Simulation summary

compound  space group  functional  result
B20 RuGe  P2_13  DFT-r2SCAN  unit cell volume 114.6 Å³; number of atoms in the cell 8; volume per atom 14.32 Å³
C28H14I2N4  P-1  rVV10  volume of the conventional unit cell (Z = 1) 532.6 Å³
YInGa4Al2N8  Pm  PET-MAD-S 1.6+D3(BJ) (machine-learned potential)  volume of the unit cell 196.4 Å³; number of formula units Z 1; volume per atom 12.28 Å³
hematite (Fe2O3)  -  DFT-r2SCAN  unit cell volume (hexagonal axes) 298.2 Å³; number of atoms in the cell 30
Er2PdAg  P4/mmm  PET-OMat-S (machine-learned potential)  unit-cell volume 88.87 Å³; number of formula units Z 1
Bi3SbF12  Pm  DFT-r2SCAN  cell volume (Z = 1) 227.7 Å³
Fe4Co4Rh  P4/mbm  DFT-r2SCAN  cell volume (36 atoms) 426.6 Å³
LuPt2Al3  P6/mmm  PET-OMAD-S (machine-learned potential)  unit-cell volume 101.1 Å³; number of formula units Z 1
VMn2Co  P4/mmm  DFT-r2SCAN  cell volume V 49.96 Å³; number of formula units Z 1; volume per atom 12.49 Å³
MgZn2O3  P6_3mc  DFT-PBEsol  unit cell volume (Z = 2) 142.3 Å³
NaGeP  P6_3mc  PET-MAD-S 1.6 (machine-learned potential)  volume of the conventional unit cell 128.0 Å³; number of formula units Z 2; volume per atom 21.33 Å³
Zr5ZnSn3  P63/mcm  DFT-r2SCAN  unit cell volume 383.8 Å³; number of atoms in the cell 18
LaLuV2O8  I-4m2  DFT-PBEsol  unit cell volume 331.1 Å³; number of atoms in the cell 24; volume per atom 13.80 Å³
AgCoCr4Se8  F-43m  DFT-r2SCAN  unit-cell volume 1177 Å³; number of atoms in the cell 56
Sn8C7Ge  P3m1  DFT (LDA)  cell volume 274.1 Å³; number of formula units Z 1; volume per atom 17.13 Å³
GaSbO4  P3_121  PET-OMAD-S (machine-learned potential)  conventional cell volume 273.4 Å³; number of atoms in the cell 18
ordered HgS0.8Se0.2  R3m  PW91  unit cell volume (hexagonal axes, 30 atoms) 804.3 Å³; volume per atom 26.81 Å³
Ti2Fe4Al3  P-3m1  DFT-r2SCAN  volume of the conventional unit cell 113.2 Å³; number of atoms in the cell 9
Sc6AsPS4  C2/m  DFT-HSE06  volume of the conventional unit cell 435.7 Å³; number of atoms in the cell 24; volume per atom 18.15 Å³
PdTe  R3m  SevenNet-l3i5 (machine-learned potential)  unit cell volume (hexagonal axes) 419.6 Å³; number of formula units Z 9
Ca2Co7P4  Pmn2_1  DFT-r2SCAN  unit cell volume (Z = 2) 338.3 Å³
La3As2S  Immm  r2SCAN+rVV10  cell volume V 336.5 Å³; number of formula units Z 2; volume per atom 28.04 Å³
ScNiPt2  P4/mmm  DFT-r2SCAN  unit cell volume 59.00 Å³; number of formula units Z 1; volume per atom 14.75 Å³
Ca2CrO3Cl  P4/nmm  rVV10  conventional cell volume 202.0 Å³; number of atoms in the cell 14; volume per atom 14.43 Å³
ordered Si0.5Ge0.375Sn0.125  P3m1  DFT-PBEsol  volume of the unit cell 181.0 Å³; number of atoms in the cell 8
ScSCl  Pmmn  rev-vdW-DF2  cell volume (Z = 2) 137.1 Å³; volume per atom 22.85 Å³
LaCoAs2  P4/nmm  DFT-PBEsol  cell volume (8 atoms) 155.3 Å³
TiZr2  P6/mmm  DFT-PBEsol  unit cell volume 60.12 Å³; number of formula units Z 1; volume per atom 20.04 Å³
NiCo2Sn2  Pmma  DFT-PBEsol  volume of the unit cell (10 atoms) 145.6 Å³; volume per atom 14.56 Å³
NbRu2Zn  Immm  DFT-PBEsol  conventional cell volume (Z = 2) 114.2 Å³
CuFeSe2  P-42m  DFT-r2SCAN  unit cell volume 165.0 Å³; number of atoms in the cell 8; volume per atom 20.62 Å³
Zn4CBr4  I4/mmm  DFT (LDA)  unit-cell volume (18 atoms) 303.0 Å³; volume per atom 16.84 Å³